compound & space group & case & functional & remark & result & measured \\
\hline
amorphous SiO2/largely crystalline HfO2 with an oxide layer of 75% V and 25% Dy & - & - & r2SCAN with HSE06's opening & a learned potential made the glass; 4f levels left out & computed slab E$_g$ 3.099 eV & - \\
Nb$_6$Mo$_5$Al & Immm, #71 & - & DFT-r2SCAN & - & mean Bader basin volume V$_{Bader}$ of Nb 15.5 Å³; mean Bader basin volume V$_{Bader}$ of Mo 18.6 Å³; mean Bader basin volume V$_{Bader}$ of Al 14.5 Å³ & - \\
MgCN$_2$ & Cmcm, #63 & - & r2SCAN+rVV10 & - & cell volume per atom 13.3 A^3/atom & - \\
Ba3Co(CN)3 & P63/m & - & AMSET without the carriers' screening of phonons (r2SCAN's bands fitted to HSE06's, with spin-orbit coupling) & - & p-type carrier mobility at 600 K computed with AMSET 2 cm²/(V s); peak thermoelectric power factor (PF) for holes calculated with AMSET at 600 K 4.8 μW/(cm K²); S (AMSET, p = 10¹⁹ cm⁻³, T = 600 K) 532 uV/K; peak p-type ZT at 600 K with an assumed lattice thermal conductivity 0.25; AMSET hole mobility along the second-best axis at 600 K 1 cm²/(V s); 1/τ$_{POP}$ (holes, pure crystal, 600 K) 512.4 per ps & - \\
C$_{26}$H$_8$F$_2$N$_4$S$_4$ & P-1, #2 & - & r2SCAN+rVV10 & - & distance to the convex hull 379 meV/atom; E$_{coh}$ per atom 5.62 eV/atom; ρ$_{calc}$ 1.76 g cm⁻³ & - \\
Mg4NiAu2 & R-3m & (10-10) surface, 5.2 Å film & HSEsol & - & near-Fermi-level density of states (DOS, window half-width ≈ 0.2 eV) 0.361 states/eV per atom & - \\
Y$_2$Te$_5$O$_{13}$ & P-1, #2 & - & r2SCAN+rVV10 & - & average partial charge on yttrium by Bader partitioning 2.31 e; average partial charge on tellurium by Bader partitioning 2.41 e; average partial charge on oxygen by Bader partitioning -1.28 e & - \\
Pt$_9$ZnIn$_2$ & P4/mmm, #123 & - & DFT-r2SCAN & - & principal EFG component V$_{zz}$ at the Zn site -0.20 ×10²¹ V/m²; Zn quadrupolar asymmetry parameter η$_Q$ 0.00; Zn quadrupolar coupling constant C$_Q$ (absolute value) 0.581 MHz; Zn NQR frequency ν$_{NQR}$ (highest line) 0.174 MHz; principal EFG component V$_{zz}$ at the In site 0.58 ×10²¹ V/m²; In quadrupolar asymmetry parameter η$_Q$ 0.00 & - \\
film of P-3m1 HfS$_2$ (0001) on Fd-3m Si (110), coincidence cell 2 & - & - & r2SCAN+rVV10 & - & interface separation energy 0.495 J m-2; shortest film–substrate distance 2.20 Å; interfacial dipole energy 0.753 eV & - \\
Na2CeCu2Se4 & C2/m & - & DFT-r2SCAN & - & Ce 5d electron count per atom (filled states) 2.2; Ce 4f electron count per atom (filled states) 1.1; VBM-referenced center of mass of the occupied Ce 4f partial DOS -1.21 eV; Cu 3d electron count per atom (filled states) 9.7; VBM-referenced center of mass of the occupied Cu 3d partial DOS -2.19 eV; Se 4p electron count per atom (filled states) 4.8 & - \\
Al2Te2Se & Cc & - & strained cells' stresses (r2SCAN+rVV10) & - & input longitudinal modulus for the AMSET calculation 55 GPa & - \\
LaCuMnSe$_3$ & P2$_1$/m, #11 & - & DFT-r2SCAN & - & square root of the per-axis mean-square displacement (MSD) of La at 0 K 0.037 Å; square root of the per-axis mean-square displacement (MSD) of Cu at 0 K 0.052 Å; square root of the per-axis mean-square displacement (MSD) of Mn at 0 K 0.054 Å; square root of the per-axis mean-square displacement (MSD) of Se at 0 K 0.043 Å & - \\
beta-K$_2$CO$_3$ & C2/c, #15 & - & DFT-r2SCAN & without LO-TO splitting & maximum zone-center phonon frequency (no LO-TO splitting) 1422 1/cm & - \\
Pd14AgAu & Amm2 & - & DFT-r2SCAN & - & magnetic moment on the gold atom 0.04 Bohr magnetons & - \\
YCu$_3$Ge$_2$ & P4/nmm, #129 & - & DFT-r2SCAN & - & net spin moment 0.00 μ_B/atom & - \\
LaAuGa & Imm2 & - & DFT-r2SCAN & - & shear modulus μ 37.1 GPa; elastic modulus (E) 96.2 GPa; ν 0.30; ρ$_{calc}$ 9.67 g cm⁻³; inverse volume compressibility 76.9 GPa; universal elastic anisotropy index 0.35 & - \\
Ca2Mg2AsTe2Cl & Imm2 & - & DFT-PBEsol & - & lowest optical-branch frequency at the BZ center (negative for an imaginary mode) -99.48 1/cm; direction-averaged optical dielectric constant 7.362; directionally averaged long-wavelength refractive index 2.713 & - \\
BeZnTe$_2$ & Pmc2$_1$, #26 & - & WC & - & hole eff. mass (directional harmonic avg.) 0.315 m₀ & - \\
K$_2$MgZnAu$_2$Se$_4$ & C222, #21 & - & DFT-r2SCAN & - & cell volume per atom 27.0 A^3/atom & - \\
Ga$_2$SiTe & I-42d, #122 & - & DFT-r2SCAN & doubtful & low-frequency dielectric constant 14.7 & - \\
ZrTaO$_4$ & P2$_1$/c, #14 & - & DFT-HSE06 & - & largest local moment 0.35 Bohr magnetons; saturation magnetization 0.00 T; energetic preference for ferromagnetism over the lowest-lying alternative ordering -20 meV per magnetic atom & - \\
Sr2Bi2O7 & Imma & +0.5% biaxial strain in the (010) plane & r2SCAN+D4 & - & cell volume per atom 15.1 A^3/atom & - \\
a-Zr$_{16.67}$Si$_{16.67}$O$_{66.67}$ (at.%) & - & La$_\text{Zr}$ defect & DFT-HSE06 & this method missed its lab check; a learned potential made the glass & 1σ site-to-site variation in the vertical trap level above E$_V$, charge state change 0 to -1 0.15 eV; 1σ site-to-site variation in the vertical trap level above E$_V$, charge state change -1 to 0 0.06 eV & - \\
Se & C222$_1$, #20 & - & r2SCAN+rVV10 & - & distance to the convex hull 39 meV/atom; E$_{coh}$ per atom 2.66 eV/atom; ρ$_{calc}$ 4.49 g cm⁻³ & Se (P3121): cohesive energy 237 kJ/mol (0 K); Se (grey, P3121): density 4.8 g/cm³ (298 K) \\
Ag$_2$ZnSiSSe$_3$ & Cm, #8 & -2.4% equibiaxial strain in (100), other strain components zero & DFT-HSE06 & - & lowest optical-branch frequency at the BZ center (negative for an imaginary mode) 40.74 1/cm & - \\
BaPtInSn$_2$ & Imm2, #44 & - & DFT-r2SCAN & - & stiffness matrix element C$_{11}$ 95.5 GPa; stiffness matrix element C$_{12}$ 44.6 GPa; stiffness matrix element C$_{13}$ 49.3 GPa; stiffness matrix element C$_{22}$ 95.0 GPa; stiffness matrix element C$_{23}$ 52.2 GPa; stiffness matrix element C$_{33}$ 101 GPa & - \\
NaAg$_3$TiSe$_4$ & P-43m, #215 & - & PET-OMAD-S (machine-learned potential) & - & E$_f$ -0.61 eV/atom & - \\
Sr(VO)$_2$(PO$_4$)$_2$(010) & Fdd2, #43 & top layer V, then 2 O & r2SCAN+U & - & surface energy γ 0.97 J m-2 & - \\
HfTiPd$_4$Al$_2$ & P-6m2, #187 & - & DFT-r2SCAN & - & principal EFG component V$_{zz}$ at the Hf site -17.7 ×10²¹ V/m²; Hf quadrupolar asymmetry parameter η$_Q$ 0.00; Hf quadrupolar coupling constant C$_Q$ (absolute value) 1446 MHz; Hf NQR frequency ν$_{NQR}$ (highest line) 310 MHz; principal EFG component V$_{zz}$ at the Ti site -4.92 ×10²¹ V/m²; Ti quadrupolar asymmetry parameter η$_Q$ 0.00 & - \\
Ti$_2$FeAu & P4/mmm, #123 & - & r2SCAN with spin–orbit coupling & - & orbital magnetic moment of titanium with spins along c -0.001 Bohr magnetons; orbital contribution to the Ti magnetic moment with spins oriented along the a axis -0.008 Bohr magnetons & - \\
bilayer with ZrSeS on top of MoSSe & - & - & r2SCAN+rVV10 with HSE06 band edges & this method failed a lab check: barrier for holes & E$_v$(MoSSe) - E$_v$(ZrSeS) 0.628 eV & - \\
Co$_2$Ni$_2$In$_2$BiSb & Pm, #6 & 1/1 superlattice & DFT-HSE06 & - & near-Fermi-level density of states (DOS, window half-width ≈ 0.4 eV) 0.417 states/eV per atom & - \\